Compound	Symmetry	Method	Result
Li5TlO4	P2/m	r2SCAN	unit cell volume 96.40 Å³; number of atoms in the cell 10; volume per atom 9.640 Å³
Ge3Sn	P-4m2	PBEsol	unit cell volume 102.5 Å³; number of formula units Z 1
galena (PbS)	Fm-3m	PBEsol	unit cell volume 205.1 Å³; number of atoms in the cell 8
ordered Mg0.5Zn0.5O	P-4m2	PET-OMat-S (machine-learned potential)	unit cell volume 49.24 Å³; number of atoms in the cell 4
NbWMo2S8	P-6m2	PBE+D3(BJ)	unit cell volume 211.0 Å³; number of formula units Z 1
KAlGe	P-6m2	r2SCAN	unit cell volume (Z = 1) 86.59 Å³
GeSiS4	P21/c	r2SCAN	unit cell volume 625.4 Å³; number of formula units Z 4; volume per atom 26.06 Å³
Au2SeCl2	P-1	r2SCAN	unit cell volume (Z = 2) 245.1 Å³
Ti2W3	C2/m	EAM (force field)	unit cell volume 167.1 Å³; number of atoms in the cell 10
Hf2Al	I4/mmm	HSE06	unit cell volume 121.8 Å³; number of atoms in the cell 6
LaTiNi2Zn	I-4m2	OFR2	unit cell volume (Z = 2) 169.7 Å³; volume per atom 16.97 Å³
2H-WS2	P63/mmc	rVV10	unit cell volume 111.6 Å³; number of formula units Z 2
Cd2SO4	P2/c	rev-vdW-DF2	unit cell volume 232.2 Å³; number of atoms in the cell 14
TaRu2	I41/amd	PBEsol	unit cell volume (Z = 8) 353.7 Å³
Mg2Ge5ZnO8	P4mm	LDA	unit cell volume 210.2 Å³; number of atoms in the cell 16; volume per atom 13.14 Å³
Ga2S2Se	I41md	HSE06	unit cell volume (20 atoms) 506.5 Å³
Sn6Si3Ge	R3m	r2SCAN	unit cell volume (hexagonal axes) 872.2 Å³; number of formula units Z 3
MgSi2O5	Pbcn	r2SCAN	unit cell volume 353.3 Å³; number of atoms in the cell 32
VWC	P3m1	SevenNet-l3i5 (machine-learned potential)	unit cell volume 35.84 Å³; number of atoms in the cell 3
ScHS2	Cmc21	PBE+D3(BJ)	unit cell volume (16 atoms) 302.2 Å³; volume per atom 18.88 Å³
Ta2V2Cr7WMo4	I-42m	PBEsol	unit cell volume 434.2 Å³; number of formula units Z 2
L21 ScPd2In	-	HSE06	unit cell volume (16 atoms) 280.2 Å³
Mg2Ni3As	R-3m	PET-OMat-S (machine-learned potential)	unit cell volume (hexagonal axes, 18 atoms) 248.1 Å³; volume per atom 13.78 Å³
Ti3AuN	Cmcm	r2SCAN	unit cell volume 282.2 Å³; number of atoms in the cell 20
BeAl2C2	P63/mmc	r2SCAN	unit cell volume 101.3 Å³; number of formula units Z 2
YScAg4	Cmmm	PBEsol	unit cell volume (Z = 2) 231.3 Å³
K2Na2ThS4	C2/m	r2SCAN	unit cell volume 541.4 Å³; number of atoms in the cell 18
Sc4Se5S	C2/m	HSE06	unit cell volume 475.6 Å³; number of formula units Z 2
RbNbI6	R-3	r2SCAN	unit cell volume (hexagonal axes, Z = 3) 1023 Å³
L10 MnIr	-	r2SCAN	unit cell volume (Z = 1) 27.12 Å³; volume per atom 13.56 Å³
ordered HgSe0.5Te0.5	R-3m	PBE	unit cell volume (hexagonal axes, 12 atoms) 316.8 Å³; volume per atom 26.40 Å³
Ti2CSb	P63/mmc	r2SCAN	unit cell volume (Z = 2) 119.4 Å³